Simulation summary

Q: What does HSE06 give for Al on Y's site in Sr6Y2Al4O15 in C2?
A: The ε(0/−2) − E_v is 5.33 eV and the E_c − ε(0/−2) is 0.39 eV.